Calculated properties

## CsRbTcF6 [P-31c]
DFT-r2SCAN results
Curie–Weiss θ: -0.31 K

## ZnIn2GeN4 [Pmn21]
DD-RSH-CAM with spin-orbit coupling results
calculated DD-RSH-CAM Eg(min. direct) − Eg(fundamental): 0.00 eV

## CdAl4As4S [R3m]
DFT-r2SCAN results
F_vib(50 K): 42 meV atom⁻¹
F_vib(100 K): 39 meV atom⁻¹
F_vib(200 K): 23 meV atom⁻¹
F_vib(298 K): -2 meV atom⁻¹
F_vib(600 K): -119 meV atom⁻¹
F_vib(1000 K): -333 meV atom⁻¹

## VMo3 [P4/mmm]
HSE12 results
Debye temperature from elastic constants: 485.8 K

## Ni3AgIn4 [Im-3m], +2.25% shear strain between [001] and [110]
r2SCAN+rVV10 results
calculated bandgap energy: 0.0 eV

## Zr2VAg [P4/mmm]
DFT-r2SCAN results
principal EFG component Vzz at the Zr site: -0.45 ×10²¹ V/m²
EFG asymmetry parameter η at the Zr site: 0.00
Zr NQCC (absolute value): 1.90 MHz
position of the highest-frequency peak in the zirconium NQR spectrum: 0.569 MHz
principal EFG component Vzz at the V site: 3.41 ×10²¹ V/m²
EFG asymmetry parameter η at the V site: 0.00

## LiTlO [Pmmn]
vdW-DF-C09 results
remark: doubtful: it includes the strain energy of another functional's geometry
formation energy from the elements: -1.3 eV/atom

## PbC12N4H10Cl2 [P-1]
r2SCAN+rVV10 results
hole density-of-states effective mass: 6.2 m₀
NV (300 K): 3.8e+20 per cm³
splitting of the top two valence bands: 0.22 eV

## C8H7N3O3S [P-1]
r2SCAN+rVV10 results
principal EFG component Vzz at the S site: 18.1 ×10²¹ V/m²
EFG asymmetry parameter η at the S site: 0.86
S NQCC (absolute value): 30.3 MHz
position of the highest-frequency peak in the sulfur NQR spectrum: 16.9 MHz

## HfZrO4 [Pc], complex of Ti on the Hf site and Ga on the Hf site (TiHf–GaHf), chemically ordered alloy
PBE0 results
Eb (positive if bound) for Ga_Hf× + Ti_Hf× → (Ga_Hf-Ti_Hf)×: 0.29 eV
Eb (positive if bound) for Ga_Hf′ + Ti_Hf× → (Ga_Hf-Ti_Hf)′: 0.20 eV
Eb (positive if bound) for Ga_Hf′ + Ti_Hf′ → (Ga_Hf-Ti_Hf)′′: -0.06 eV
Eb (positive if bound) for Ga_Hf′ + Ti_Hf′′ → (Ga_Hf-Ti_Hf)′′′: -0.16 eV

## gamma-TaON, O(1s) photoemission peak, reference: IrO2, in space group 136
DFT-r2SCAN results
VBM-referenced binding energy (BE): 528.68 eV
core-level shift (CLS): -1.32 eV
initial-state component of the XPS chemical shift: -2.52 eV
core-hole screening contribution to the binding energy shift: 1.20 eV

## Si (111)/Ta interface
DFT-r2SCAN results
γ_int: 0.194 J/m^2